Calculated properties

Compound; Symmetry; Theory; Remark; Thermopower S (undoped, a direction, 600 K) [uV/K]; Thermopower S (undoped, a direction, 900 K) [uV/K]; c-axis Seebeck coefficient αc (undoped, T = 600 K) [uV/K]; c-axis Seebeck coefficient αc (undoped, T = 900 K) [uV/K]
Ag2InGaO4; P-3m1; r2SCAN+SOC; The undoped crystal's own electrons and holes change the coefficient by 10 μV/K or more up to 10¹⁸ per cm³ at 600 K and up to 10¹⁹ at 900 K, and the second set's often at heavier doping and lower temperature too. Those values, of which some even have their sign reversed, hang on the gap, and on giving electrons and holes the same relaxation time. r2SCAN usually makes a gap too narrow. HSE06 gives these bands a gap of 1.74 eV; -338; -196; -550; -371